Hf2CoRhAs2 (space group Pm) by r2SCAN shifted to the HSE06 gap -> b-axis refractive index at 589 nm 4.67, refractive index n_a at 589 nm 4.68, n(589 nm, E ⊥ ab) 4.75
LaCoAsN (space group P4/nmm), (101) surface, ending in AsN over Co by DFT-r2SCAN -> E_vac − E_F 4.56 eV
Ra3TiTa2O9 (space group P-1) by r2SCAN+U shifted to the HSE06 gap -> RI (long-wavelength limit) 2.62, optical dielectric constant 6.85, refractive index at a wavelength of 589 nm 1.47, Δn (long-wavelength limit) 0.113, optical birefringence at 589 nm 0.785, lowest photon energy with direct absorption coefficient α_dir ≥ 1 μm⁻¹ 1.23 eV
Ti (space group P6/mmm), -1.5% uniaxial strain along [0001] by MEAM (force field) -> lowest zone-center optical phonon frequency (negative if imaginary) 73.33 cm-1
Tl8SnO6 (space group #148) by r2SCAN+rVV10 -> energy above hull (E_hull) 56 meV per atom, E_coh per atom 3.52 eV per atom, volumetric mass density 10 g/cm³, E_form (SOC) -0.827 eV per atom
Sc2InAl3N6 (space group #164), boron incorporated on the aluminum sublattice (B_Al) (site 2 of 2), 1 in 12 by DFT-PBEsol -> substitution energy 4.16 eV
KIrSe2 (space group R-3m) by DFT (LDA) -> formation energy -0.67 eV per atom
HfPoSe4 (space group #10) by r2SCAN+rVV10 -> V_zz(Hf) -3.88 ×10²¹ V/m², asymmetry parameter η of the Hf EFG tensor 0.04, Hf quadrupolar coupling magnitude 316 MHz, highest-frequency Hf NQR line 67.8 MHz, V_zz(Po) 17.6 ×10²¹ V/m², asymmetry parameter η of the Po EFG tensor 0.14
junction between strontium titanate and KTaxSb1−xO3 (x = 0.5), strained to SrTiO3 (001) by a dielectric-dependent hybrid + SOC (remark: this method failed a lab check: barrier for electrons) -> conduction-band offset (KTa0.5Sb0.5O3 minus SrTiO3) 1.122 eV
Mg14CdZnO16 (space group #47) by DFT-r2SCAN -> root mean square displacement (RMSD) of Mg along the crystallographic a axis at 298 K 0.067 Å, rms displacement of Mg along the b axis at 298 K 0.066 Å, square root of the c-axis mean-square displacement (MSD) of Mg at 298 K 0.065 Å, root mean square displacement (RMSD) of Cd along the crystallographic a axis at 298 K 0.054 Å, rms displacement of Cd along the b axis at 298 K 0.061 Å, square root of the c-axis mean-square displacement (MSD) of Cd at 298 K 0.062 Å
double perovskite calcium magnesium tungstate, magnesium vacancy defect (Vac_Mg), in the growth that favours it most by r2SCAN with HSE06 band edges (remark: further charges may be stable) -> defect formation energy at the valence band maximum (q = +1) 2.87 eV, defect formation energy at the valence band maximum (q = 0) 4.70 eV, defect formation energy at the valence band maximum (q = -1) 5.46 eV, defect formation energy at the valence band maximum (q = -2) 6.94 eV
Ba2CuMgCr2F14 (space group #15) by DFT-HSE06 -> theoretical minimum direct band gap 4.43 eV
IrTe6Br3 (space group #167) by r2SCAN+rVV10 shifted to the HSE06 gap -> RI (long-wavelength limit) 3.35, optical dielectric constant 11.2, refractive index at a wavelength of 589 nm 4.46, Δn (long-wavelength limit) 0.315, optical birefringence at 589 nm 0.305, lowest photon energy with direct absorption coefficient α_dir ≥ 1 μm⁻¹ 1.81 eV
Tl2SrPaBr8 (space group #10) by r2SCAN+rVV10 shifted to the HSE06 gap -> lowest photon energy with direct absorption coefficient α_dir ≥ 1 μm⁻¹ 4.62 eV, theoretical absorption onset relative to the band gap 1.35 eV, lowest photon energy with direct absorption coefficient α_dir ≥ 10 μm⁻¹ 6.02 eV, α at 589 nm (direct transitions only) 0.00 per μm, theoretical maximum power conversion efficiency of a 0.5 μm thick solar cell from direct absorption 0.2 %
Zr2Pd2AlSb (space group #122) by DFT-r2SCAN -> basal-plane hole effective mass 1.2 m_0, hole effective mass along [001] 3.5 m_0
SbAsSe3 (space group #11), holes by r2SCAN + SOC (remark: The undoped crystal's own electrons and holes change the coefficient by 10 μV/K or more up to 10¹⁹ per cm³ at 600 K and up to 10²⁰ at 900 K, and the second set's often at heavier doping and lower temperature too. Those values, of which some even have their sign reversed, hang on the gap, and on giving electrons and holes the same relaxation time. r2SCAN usually makes a gap too narrow. HSE06 gives these bands a gap of 0.54 eV) -> (S²σ/τ)_max at T = 300 K 17 ×10¹⁰ W/(m K² s), (S²σ/τ)_max at T = 600 K 32 ×10¹⁰ W/(m K² s), (S²σ/τ)_max at T = 900 K 41 ×10¹⁰ W/(m K² s)
orthorhombic CaVO3 (space group #62) by PBEsol+U -> position of the strongest infrared absorption band 238 cm-1, infrared intensity I_IR of the strongest IR-active phonon 1465 km/mol, total infrared absorption intensity 9412 km/mol, largest ω_LO among the polar modes 718 cm-1
crystalline Mo3HfN4 on amorphous Al2O3 with 4.5 O/nm² between them by r2SCAN with HSE06 band edges (remark: a learned potential made the glass; doubtful) -> p-type Schottky barrier height 3.036 eV
Li3Sm2DyS6 (space group #12) by DFT-r2SCAN (remark: 4f levels left out) -> energy above hull (E_hull) 1 meV per atom, volumetric mass density 4.43 g/cm³
Au3Zn7 (space group #12) by DFT-r2SCAN -> reflectance at 450 nm 77 %, reflectance at 550 nm 79 %, reflectance at 633 nm 81 %, reflectance at 650 nm 81 %
SrSnTa2O7 (space group #119) by DFT-r2SCAN -> shortest Ta–O bond length 1.90 Å, shortest Sn–O bond length 2.34 Å, shortest Sr–O bond length 2.70 Å
Mg4Au5Sn (space group P4/mmm) by DFT-r2SCAN -> maximum ρλ over the transport axes 14.1 ×10⁻¹⁶ Ω m²
La2PdPtZn4 (space group #38), (100)-oriented surface, terminated by a half-occupied layer of Zn, with LaPt beneath by DFT-r2SCAN -> E_vac − E_F 3.45 eV
VHf2TaC4 (space group #166), (11-20)-oriented surface, 6.3 Å film by HLE17 -> E_vac − E_F 4.17 eV
IGZO (space group #10), vacancy–nitrogen complex (Vac_Zn–N_O), an ordered alloy by PBE0 (remark: N_O–v_Zn(-3) can rearrange into a lower defect; N_O–v_Zn can rearrange into a lower defect; at or just beyond a band edge in HSE06) -> ε(3−/2−) − E_v 3.64 eV, E_c − ε(3−/2−) 0.04 eV
Ca3Ag3Zn2 (space group #63) by DFT-r2SCAN -> average Bader volume per Ca atom 15.6 Å^3, average Bader volume per Ag atom 31.3 Å^3, average Bader volume per Zn atom 22.7 Å^3
Rb3NaNp2Se6 (space group C2/m) by r2SCAN+rVV10 -> shortest Np–Se bond length 2.84 Å, shortest Na–Se bond length 3.03 Å, shortest Rb–Se bond length 3.33 Å
Li2FeIn(P2O7)2 (space group #1) by r2SCAN+U -> shortest P–O bond length 1.51 Å, shortest Li–O bond length 1.94 Å, shortest Fe–O bond length 1.95 Å, shortest In–O bond length 2.11 Å
CaNiSn3 (space group #65) by DFT-r2SCAN -> formation energy -0.41 eV per atom
CaAg2SnS4 (space group I-42m) by DFT-HSE06 -> theoretical minimum direct band gap 2.10 eV, theoretical band gap including spin-orbit coupling 2.09 eV, theoretical spin-orbit-corrected direct band-gap energy 2.09 eV
LaZnSn2 (space group #129) by DFT-r2SCAN -> average Bader volume per La atom 23.7 Å^3, average Bader volume per Zn atom 17.7 Å^3, average Bader volume per Sn atom 31.3 Å^3
wurtzite ZnO (space group P63mc), In on Zn's site next to a vacancy of O by DFT-HSE06 -> net spin magnetic moment m_s at defect charge +3 0 Bohr magnetons, net spin magnetic moment m_s at defect charge +1 0 Bohr magnetons